DFT results

At the r2SCAN level, BiInTa$_2$O$_8$ (P$\bar{1}$, triclinic) shows an energy above hull of 29 meV/atom, a cohesive energy of 6.11 eV/atom, a density of 8.83 g/cm³ and a formation energy with spin-orbit coupling of -2.453 eV/atom.